When Y2Au2GeSi (P-6m2, #187) is calculated with r²SCAN, the real part of the relative permittivity at 633 nm is -3.4 and the dielectric loss factor ε″ at 633 nm wavelength is 21. We ran r²SCAN on Ta2V3Ge (R-3m, #166) and found that its real part of the relative permittivity at 633 nm is 4.5 and its dielectric loss factor ε″ at 633 nm wavelength is 28.